DFT results

Dy2NpN4 in #55 | r2SCAN meta-GGA | VB1–VB2 splitting in the spin channel of the VBM: 0.00 eV
rock-salt BaO in Fm-3m | HSE06+D3 | volume: 20.4 A^3/atom
LaTa3O9 in #11, electrons | r2SCAN with spin–orbit coupling | thermoelectric power at 900 K and a carrier density of 1e+18 cm⁻³: -704 uV/K | thermoelectric power at 900 K and a carrier density of 1e+19 cm⁻³: -506 uV/K | thermoelectric power at 900 K and a carrier density of 1e+20 cm⁻³: -311 uV/K | thermoelectric power at 900 K and a carrier density of 1e+21 cm⁻³: -134 uV/K
Au5Ga2Al2 in #2 | r2SCAN meta-GGA | Im ε_inter at ħω = 0.5 eV: 84 | Im ε_inter at ħω = 0.75 eV: 70 | Im ε_inter at ħω = 1 eV: 50 | Im ε_inter at ħω = 1.25 eV: 36 | Im ε_inter at ħω = 1.5 eV: 31 | Im ε_inter at ħω = 2 eV: 24
BiCu2AlSe4 in #121, electrons | HSE06 with spin–orbit coupling | thermoelectric power at 300 K and a carrier density of 1e+18 cm⁻³: -494 uV/K | thermoelectric power at 300 K and a carrier density of 1e+19 cm⁻³: -298 uV/K | thermoelectric power at 300 K and a carrier density of 1e+20 cm⁻³: -110 uV/K | thermoelectric power at 300 K and a carrier density of 1e+21 cm⁻³: -27 uV/K
Y4CuZn2Ga in #166 | r2SCAN meta-GGA | Y–Cu nearest-neighbor distance: 3.02 Å | Y–Zn nearest-neighbor distance: 3.02 Å | Y–Ga nearest-neighbor distance: 3.09 Å
ordered Sr0.5Ca0.5O in #123 | r2SCAN meta-GGA | heat of formation: -3.04 eV/atom
Y5Ir4Zn in P4/mmm | r2SCAN meta-GGA | mean Bader charge on yttrium atoms: 1.66 e | mean Bader charge on iridium atoms: -1.80 e | mean Bader charge on zinc atoms: -1.11 e
Sr3Fe2MoO9 in #12 | HSE06 hybrid DFT | size of the largest magnetic moment inside any iron atomic sphere: 3.96 μ_B
cubic lanthanum oxide (110)/gadolinium scandate (001) junction | r2SCAN+rVV10 with HSE06 band edges (remark: 4f levels left out) | VBO (La2O3 relative to GdScO3): -0.0175 eV | CBO (La2O3 relative to GdScO3): -1.39 eV
La2CoGaO6 in #148 | r2SCAN+U | compression modulus: 195 GPa
orthorhombic perovskite NaMgH3, 300 K | r2SCAN meta-GGA | cutoff frequency for 50% of the phonon heat transport: 76 cm-1 | cutoff frequency for 90% of the phonon heat transport: 258 cm-1
scolecite (CaAl2Si3O10·3H2O) | r2SCAN meta-GGA | average Bader volume per Ca atom: 12.3 Å^3 | average Bader volume per Al atom: 3.5 Å^3 | average Bader volume per H atom: 2.0 Å^3 | average Bader volume per Si atom: 2.7 Å^3 | average Bader volume per O atom: 18.2 Å^3
LaAcI5 in #11 | r2SCAN+rVV10 | hull distance: 26 meV per atom | energy of cohesion: 3.93 eV/atom | density ρ: 5.71 g/cm³ | formation energy with SOC: -1.719 eV/atom
C12H12FeO6 in #14 | r2SCAN+rVV10 | me* along [10−1]: 0.38 m0 | electron m* (∥ b): 2.1 m0 | me* (28° from c*): 10 m0
KPaGeO5 in #15 | r2SCAN with spin–orbit coupling | VB spin splitting: 0.00 meV | coefficient α of the SOC-induced valence-band spin splitting: 0.00 eV Å | SOC-induced conduction-band spin splitting: 0.00 meV | spin-splitting strength α in the conduction band: 0.00 eV Å